CoSbF5 in C2/c by r2SCAN+U -> m_h* (7° from c) 9.0 m_0, effective mass of holes at 7° to the bc-plane normal 26 m_0, hole eff. mass (b direction) 40 m_0
monoclinic La4SeS3O4 in Cm, 2 GPa by GGA-PBEsol -> electron effective mass 0.51 m_0
monoclinic Pd(NO3)2·2H2O in P21/c by r2SCAN+rVV10 -> theoretical direct gap E_g^dir 2.13 eV
monoclinic AgPdSe4 in P2/c by r²SCAN -> ΔE_f -0.15 eV/atom
CrIrTe4 in C2/m by r2SCAN+rVV10 -> incompressibility 49 GPa
orthorhombic Nb2B3 in Cmcm by phonons alone in r2SCAN, at 300 K -> electron MFP at room temperature (r²SCAN, incl. SOC correction if any) 9.8 nm, phonon-limited electrical resistivity at room temperature 11.79 μΩ-cm
orthorhombic LaCuIn3 in Fmm2 by GGA-PBEsol -> volume per atom 23.2 A^3/atom
tetragonal ScZr4P5 in I4/mmm by r²SCAN -> Sc 3d orbital occupancy per atom 1.9, centre of gravity of the occupied Sc 3d states with respect to the Fermi energy -3.27 eV, Zr 4d orbital occupancy per atom 3.1, P 3p orbital occupancy per atom 3.9, centre of gravity of the occupied P 3p states with respect to the Fermi energy -3.98 eV
NaBa2AlO4 in P213 by HSE06 -> theoretical direct gap E_g^dir 4.72 eV
monoclinic Cd4Hg2Se4TeS in Cm by HSE06 (remark: doubtful: it includes the strain energy of another functional's geometry) -> Cd2HgSe2Te–Cd2HgSe2S mixing energy (Cm endmembers as reference) 4.497 meV/atom
monoclinic Tl3ErSe3 in P21/m, neutral vacant Se site, Se-rich conditions by r²SCAN -> formation energy E_f 2.80 eV
trigonal CaAl2Ge2O8 in P-3, temp. 600 K by r²SCAN -> cubic-to-harmonic force ratio in percent at classical thermal displacements 21, percent 4-phonon contribution to τ⁻¹ of heat-carrying phonons 24, coherence contribution to lattice thermal conductivity in percent 16
Pd8SnAs2 in P-1 by HSE06 -> theoretical band gap 0.00 eV
monoclinic PdCu4Ge in C2/m by HSE06 -> theoretical band gap 0.00 eV
amorphous Hf0.9Sr0.1O1.63N0.18 on 4H-SiC by r²SCAN (remark: a learned potential made the glass) -> insulator density 8.481 g/cm3, ε_∞ of the gate dielectric 4.201
λ-praseodymium orthoborate, temperature: 1600 by PET-OMat corrected by r2SCAN, by classical dynamics at 300 K -> linear expansion coefficient α at room temperature from MD with a DFT-corrected force field 13.7 ppm/°C